Calculated properties

According to PBEsol+DMFT, Ni<sub>3</sub>Se<sub>2</sub> (trinickel diselenide) in No. 63 has a γ of 13.865 mJ/(mol K²).
According to DFT (r2SCAN), LaNiCu<sub>2</sub> in No. 160 has an energy above the convex hull of 25 meV atom⁻¹, an atomization energy per atom of 4.28 eV/atom, a Fermi-level density of states of 0.50 per eV per atom, a γ<sub>bare</sub> of 4.76 mJ/(mol K²) and a calculated density of 7.52 g/cc.
At the DFT (r2SCAN) level, Ti6In2C in Fm-3m shows an energy above the convex hull of 30 meV atom⁻¹, an atomization energy per atom of 4.92 eV/atom, a Fermi-level density of states of 0.81 per eV per atom, a γ<sub>bare</sub> of 17.10 mJ/(mol K²) and a calculated density of 5.87 g/cc.
According to DFT (r2SCAN), tetragonal lanthanum iron arsenide oxide (LaFeAsO) has a vibrational contribution to the entropy at 50 K of 11.2 J/(mol K), a vibrational contribution to the entropy at 100 K of 37.6 J/(mol K), a vibrational contribution to the entropy at 200 K of 84.8 J/(mol K), a vibrational contribution to the entropy at 298 K of 119.2 J/(mol K), a vibrational contribution to the entropy at 600 K of 184.8 J/(mol K) and a vibrational contribution to the entropy at 1000 K of 235.2 J/(mol K).
At the DFT (r2SCAN) level, BaMg<sub>3</sub>Pt<sub>2</sub> in No. 12 shows an energy above the convex hull of 25 meV atom⁻¹, an atomization energy per atom of 3.81 eV/atom, a Fermi-level density of states of 0.32 per eV per atom, a γ<sub>bare</sub> of 4.56 mJ/(mol K²), a calculated density of 7.14 g/cc and a DFT+SOC formation energy of -0.691 eV/atom.
According to harmonic phonons (r2SCAN+U, with PBEsol+U's Born charges), Na<sub>4</sub>NiO<sub>3</sub> in No. 9 (element: Ni) has a first phononic bandgap edge ratio f<sub>upper</sub>/f<sub>lower</sub> from r2SCAN+U (1 when there is no gap) of 1.03, a zero-point vibrational energy (ZPVE) calculated with r2SCAN+U of 48.4 meV atom⁻¹, a r2SCAN+U vibrational entropy S<sub>vib</sub> at 298 K of 202.4 J/(mol K), a r2SCAN+U harmonic constant-volume heat capacity at 298 K of 171.2 J/(mol K), a mean nickel vibration frequency ⟨ω⟩ at the r²SCAN+U level of 195 cm-1 and a mean force constant of the nickel sublattice at the r²SCAN+U level of 208 N/m.
At the DFT (r2SCAN) level, Pd<sub>2</sub>In<sub>3</sub> with 3 of 8 Pd atoms replaced by Fe and 6 of 12 In atoms by Sn (remark: it fails the test of stability) shows a volume change on formation from the elements of -7.22 %, a heat of formation (ΔH<sub>form</sub>) of -0.2265 eV/atom and a formation energy relative to competing phases of 0.1252 eV/atom.
At the DFT (r2SCAN) level, YZnGa in No. 186 shows an energy above the convex hull of 0.0 meV atom⁻¹, an atomization energy per atom of 3.49 eV/atom, a Fermi-level density of states of 0.12 per eV per atom, a γ<sub>bare</sub> of 0.87 mJ/(mol K²) and a calculated density of 6.22 g/cc.
At the DFT (r2SCAN) level, Ir<sub>3</sub>PdGa<sub>4</sub> in No. 123 shows an energy above the convex hull of 58 meV atom⁻¹, an atomization energy per atom of 5.04 eV/atom, a Fermi-level density of states of 0.39 per eV per atom, a γ<sub>bare</sub> of 7.36 mJ/(mol K²), a calculated density of 14.25 g/cc and a DFT+SOC formation energy of -0.419 eV/atom.
According to PBEsol+DMFT, the (110) gadolinium chromate(V) zircon surface (GdCrO4) (5.1 Å film) has a γ of 41.274 mJ/(mol K²).
According to r2SCAN+rVV10, Sr<sub>2</sub>AgAuSb<sub>2</sub> in No. 187 has an energy above the convex hull of 1 meV atom⁻¹, an atomization energy per atom of 3.68 eV/atom, a Fermi-level density of states of 0.014 per eV per atom, a γ<sub>bare</sub> of 0.18 mJ/(mol K²), a calculated density of 7.19 g/cc and a DFT+SOC formation energy of -0.936 eV/atom.
According to DFT (r2SCAN), Ca<sub>3</sub>RuN<sub>3</sub> in No. 176 has an energy above the convex hull of 63 meV atom⁻¹, an atomization energy per atom of 4.66 eV/atom, a Fermi-level density of states of 0.20 per eV per atom, a γ<sub>bare</sub> of 3.29 mJ/(mol K²) and a calculated density of 3.80 g/cc.
At the DFT (r2SCAN) level, Sr2CoZnN in P4/mmm shows an energy above the convex hull of 89 meV atom⁻¹, an atomization energy per atom of 3.29 eV/atom, a Fermi-level density of states of 0.42 per eV per atom, a γ<sub>bare</sub> of 4.90 mJ/(mol K²) and a calculated density of 4.92 g/cc.
According to PBEsol+DMFT, NiSn in No. 59 has a γ of 2.030 mJ/(mol K²).
At the DFT (r2SCAN) level, HoRhIn<sub>5</sub> in No. 123 shows an energy above the convex hull of 0.0 meV atom⁻¹, a Fermi-level density of states of 0.29 per eV per atom, a γ<sub>bare</sub> of 4.76 mJ/(mol K²) and a calculated density of 8.84 g/cc.
At the r2SCAN+rVV10 level, glassy Te<sub>66</sub>Ge<sub>18</sub>Se<sub>16</sub> (remark: a learned potential made the glass) shows a vibrational contribution to the entropy at 300 K of 5.74 k_B per atom and a zero-point energy of 20.4 meV atom⁻¹.